Simulation summary

MgGa$_{4}$S$_{7}$ (space group Pmn2$_{1}$, #31)
functional: r²SCAN
average Bader volume of Mg: 7.5 Å3
average Bader volume of Ga: 12.6 Å3
average Bader volume of S: 30.9 Å3

TaRhP (space group Pnma, #62)
functional: r²SCAN
free-carrier plasma frequency: 3.18 eV
Fermi-surface rms average of v$_{F}$: 3.07 ×10⁵ m/s
ρ·λ: 16.1 ×10⁻¹⁶ Ω m²
lowest Drude plasma frequency: 3.07 eV
largest principal value of ω$_{p}$: 3.28 eV
resistivity–mean free path product along the best axis: 15.0 ×10⁻¹⁶ Ω m²

InIrF$_{6}$ (space group R$\bar{3}$, #148)
functional: PBEsol
volume: 13.3 A^3/atom

V$_{4}$AlSn (space group Cmmm, #65)
functional: r²SCAN
bulk modulus B$_{0}$: 111 GPa

La$_{2}$Co$_{3}$Ni (space group R$\bar{3}$m, #166)
functional: r²SCAN
n(Ni 3d) per atom summed over filled states: 8.9
normalized first moment of the occupied Ni 3d projected density of states about E$_{F}$: -2.00 eV

Ir$_{2}$ZrSi (space group Pnma, #62), (110) facet
functional: the study of adsorption in HSE06 (starting from r2SCAN's structures)
HSE06 adsorption energy of H: -1.003 eV

ordered Hg$_{0.75}$Cd$_{0.25}$S$_{0.5}$Se$_{0.5}$ (space group R$\bar{3}$m, #166)
functional: PBEsol
DOS within ~0.2 eV of E$_{F}$: 0.432 states/eV per atom

ZrTi2W (space group P4/mmm)
functional: r²SCAN
hyperbolic bandwidth: 0.00 eV
absorptive part ε$_{2}$ of the interband dielectric function averaged from 800 to 2500 nm: 39

KRb3BrCl3F4 (space group Amm2)
functional: LDA
remark: doubtful: it includes the strain energy of another functional's geometry
mixing enthalpy with respect to Amm2 KRb$_{3}$Cl$_{4}$F$_{4}$ and Amm2 KRb$_{3}$Br$_{4}$F$_{4}$: 2.846 meV per atom

K2SbF5 (space group Cmcm), electrons
functional: HSE06 + SOC
largest ratio of power factor to scattering time at 300 K: 7.0 ×10¹⁰ W/(m K² s)
largest ratio of power factor to scattering time at 600 K: 20 ×10¹⁰ W/(m K² s)
largest ratio of power factor to scattering time at 900 K: 35 ×10¹⁰ W/(m K² s)

CdIn$_{2}$GeAs$_{4}$ (space group I$\bar{4}$2m, #121), holes
functional: HSE06 + SOC
thermoelectric power (TEP) at 600 K with doping of 1e+18 per cubic centimetre: 502 uV/K
thermoelectric power (TEP) at 600 K with doping of 1e+19 per cubic centimetre: 341 uV/K
thermoelectric power (TEP) at 600 K with doping of 1e+20 per cubic centimetre: 176 uV/K
thermoelectric power (TEP) at 600 K with doping of 1e+21 per cubic centimetre: 73 uV/K

ReSeTe (space group P3m1, #156)
functional: rVV10
remark: without LO-TO splitting
ω$_{max}$(Γ): 219 cm^-1

Hf$_{0.37}$Zr$_{0.63}$Se$_{2}$ (space group P$\bar{3}$m1, #164), chemically disordered alloy
functional: HSE06
calculated SOC-corrected band gap: 0.86 eV
calculated minimum direct band gap over the sampled k-points: 1.93 eV
calculated bandgap bowing coefficient b: 0.08 eV

PtVO$_{4}$ (space group I4$_{1}$md, #109)
functional: r²SCAN
stiffness coefficient c$_{11}$: 496 GPa
stiffness coefficient c$_{12}$: 45.3 GPa
stiffness coefficient c$_{13}$: 200 GPa
stiffness coefficient c$_{33}$: 514 GPa
stiffness coefficient c$_{44}$: 120 GPa
stiffness coefficient c$_{66}$: 34.8 GPa

Nb8Au (space group I4/mmm)
functional: r²SCAN
g(E$_{F}$): 0.81 per eV per atom

V-phase Sc$_{2}$AlSi$_{2}$, Tl substitutional on Al, 1 out of 6
functional: HSE06
ΔE$_{sub}$: 1.46 eV